First-principles data

Task: estimate the DD-RSH-CAM result for a Se vacancy in YPSe$_{3}$S (P$\bar{1}$, #2) (atomic position 2i: 0.12, 0.53, 0.77) (remark: further charges may be stable).
Answer: transition level above valence band (+2/+1) 0.36 eV, transition level below conduction band (+2/+1) 2.23 eV, transition level above valence band (+1/0) 0.83 eV and transition level below conduction band (+1/0) 1.76 eV

Task: estimate the HSE06 result for Si vacancy in Zn2Si2As3P (C2).
Answer: transition level above valence band (-3/-4) 1.68 eV and transition level below conduction band (-3/-4) 0.11 eV